1. RhPb (P6/mmm): derived from the RPA on formation and cohesion (on PBEsol's orbitals) compound formation energy per lead atom in the random phase approximation -0.24 eV